compound & space group & case & functional & remark & result \\
\hline
InAl2Sb3 & Cc & Al vacancy, site 4a at 0.0 0.25 0.5 & r2SCAN+rVV10 with HSE06 band edges & - & unpaired electron count at charge +1 0.00; unpaired electron count at charge -1 0.00; unpaired electron count at charge -2 1; unpaired electron count at charge -3 0.00 \\
cesium manganese bromide & P6$_{3}$/mmc & (0001) in-plane biaxial strain of +2%, no out-of-plane cell relaxation & HISS & not the ground state & effective mass of electrons 1.03 m_0 \\
CuGa2O(SeO3)3 & Pmna & neutral O vacancy, site 8i at 0.21 0.18 0.11, O-rich & r²SCAN & - & unrelaxed defect formation energy 2.70 eV; change in total magnetic moment 0.0 Bohr magnetons \\
Ti$_{2}$AlC MAX phase & - & dilute B-on-C substitution & r²SCAN & with a chemical potential of -2.12 eV for the replaced atom & impurity solution energy relative to its pure element -0.63 eV \\
K$_{2}$SrP$_{4}$O$_{12}$ & I$\bar{4}$ & - & r²SCAN & - & powder SHG coefficient 0.19 pm/V; max. d$_{SHG}$ (all polarizations parallel) 0.26 pm/V; Miller's rule coefficient Δ 0.079 pm/V \\
Cu$_{2}$HgSnS$_{4}$ & I$\bar{4}$2m & F-on-S substitution & r2SCAN with HSE06 band edges & further charges may be stable & transition level (+1/-1) above E$_{v}$ 0.68 eV; transition level (+1/-1) below E$_{c}$ 0.01 eV \\
Sr$_{3}$Au$_{4}$Zn$_{4}$ & Immm & - & r²SCAN & - & mean Bader effective charge Q$_{B}$ of Sr 1.43 e; mean Bader effective charge Q$_{B}$ of Au -1.17 e; mean Bader effective charge Q$_{B}$ of Zn 0.10 e \\
MgZr$_{3}$Ir$_{2}$NiZn$_{2}$ & Amm2 & - & SOGGA & - & V/N 16.6 Å3/atom \\
single-layer SnS/W(100) interface & - & - & r2SCAN+rVV10 with HSE06 band edges & the sheet didn't stay whole; this method failed a lab check: a barrier's change between two contacts, against spectra & n-type SBH 0.568 eV; p-type SBH 1.57 eV \\
VMn$_{2}$Zn & P4/mmm & - & r²SCAN & - & C$_{11}$ 166 GPa; C$_{12}$ 82.5 GPa; C$_{13}$ 52.5 GPa; C$_{33}$ 207 GPa; C$_{44}$ 95.5 GPa; C$_{66}$ 113 GPa \\
NbTi$_{2}$SSe$_{5}$ & P3m1 & - & HSEsol & - & density of states N(E) averaged over approximately E$_{F}$ ± 0.2 eV 0.285 states/eV per atom \\
AuSnSe$_{2}$ & R$\bar{3}$m & - & r2SCAN+rVV10 & - & total DOS at the Fermi energy calculated with SOC 0.45 per eV per atom \\
Pd$_{3}$InO$_{6}$ & Cmmm & - & r²SCAN & - & nearest-neighbour bond length d(Pd–O) 1.96 Å; nearest-neighbour bond length d(In–O) 2.23 Å \\
BaTaF7 & P21/c, monoclinic & - & r²SCAN & - & electric field gradient V$_{zz}$ at Ba 12.1 ×10²¹ V/m²; quadrupole asymmetry parameter for barium 0.32; absolute value of the nuclear quadrupole coupling constant of barium 68.8 MHz; highest Ba NQR frequency 35.0 MHz; electric field gradient V$_{zz}$ at Ta -4.88 ×10²¹ V/m²; quadrupole asymmetry parameter for tantalum 0.38 \\
mangangordonite (MnAl$_{2}$(PO$_{4}$)$_{2}$(OH)$_{2}$·8H$_{2}$O) & - & - & r2SCAN+U & - & splitting between the top valence band and the next same-spin band 0.06 eV; absolute VBM↑–VBM↓ separation 1.42 eV \\
K$_{2}$HfI$_{2}$Br$_{4}$ & I4/mmm & - & r2SCAN+rVV10 & - & electric field gradient V$_{zz}$ at K 0.45 ×10²¹ V/m²; quadrupole asymmetry parameter for potassium 0.00; absolute value of the nuclear quadrupole coupling constant of potassium 0.663 MHz; highest K NQR frequency 0.332 MHz; electric field gradient V$_{zz}$ at Hf 14.8 ×10²¹ V/m²; quadrupole asymmetry parameter for hafnium 0.00 \\